Computed values

crystal	space group	system	functional	result
orthorhombic strontium chromium zirconium nitride (SrCrZr2N4)	Cmcm, No. 63	-	r²SCAN	largest spin moment within a sphere 1.71 μB
Zn4Se3S	R3m	Ni on Zn's site, site 3a at 0 0 0.25, in the growth that favours it most	r²SCAN with HSE06 band edges	formation energy with Fermi level in mid gap 0.43 eV
CuCo2F6	P42/mnm	-	r²SCAN+U	electron mass (in the ab plane) 2.9 m_e
triclinic silver zinc gallium sulfide (AgZn3GaS5)	P1, No. 1	electron carriers	r²SCAN with spin–orbit coupling	Seebeck coefficient at 300 K (doping 1e+18 per cm³) -287 μV/K; Seebeck coefficient at 300 K (doping 1e+19 per cm³) -116 μV/K; Seebeck coefficient at 300 K (doping 1e+20 per cm³) -31 μV/K
BaMgAu2Ga	I-4m2	-	PET-OMat-S (machine-learned potential)	volume 24.7 Å³ per atom
rhombohedral barium strontium vanadium oxide (Ba2SrV2O8)	R-3m, No. 166	-	r²SCAN	bulk over shear modulus 2.41; longitudinal sound speed 5.08 km/s; transverse sound speed 2.63 km/s; mean sound speed 2.94 km/s; Debye temperature 352 K; minimum lattice thermal conductivity 0.93 W/(m K)
monoclinic Ag2 Ge1 Hg1 S3 Te1	Cm, No. 8	-	r²SCAN+rVV10	electrons per atom (filled shells, Ge 4p) 2.2; electrons per atom (filled shells, Te 5s) 1.8; band centre from the valence band top (filled shells, Te 5s) -11.33 eV; electrons per atom (filled shells, Te 5p) 4.5; band centre from the valence band top (filled shells, Te 5p) -2.67 eV; electrons per atom (filled shells, S 3p) 4.8
orthorhombic C2 Li1 N4 Y1	Pbcn, No. 60	-	r²SCAN	elastic constant (C11) 218 GPa; elastic constant (C12) 20.9 GPa; elastic constant (C13) 21.8 GPa; elastic constant (C22) 33.5 GPa; elastic constant (C23) 19.8 GPa; elastic constant (C33) 69.7 GPa
orthorhombic rubidium lithium fluoride (RbLi2F3)	Immm, No. 71	(100) surface plane, 3.8 Å thick layer	HSE06	mean distance to the nearest neighbour 1.964 Å; distance between the film's outermost nuclei 2.170 Å; shortest distance between two atoms 1.785 Å
monoclinic sodium chromium fluoride (NaCrF4)	P21/c, No. 14	-	HSE06	calculated band gap 5.08 eV
orthorhombic intermetallic Zr3Fe2Cu	Cmmm, No. 65	biaxial ε_∥ = +1%, (001) plane	PET-OMat-S (machine-learned potential)	energy relative to the unstrained cell 2.029 meV/atom; mean in-plane stress, positive in tension 2.020 GPa
Sc3Ni7B2	R-3m	(01-15) surface, no spin	r²SCAN	surface energy 2.08 J/m²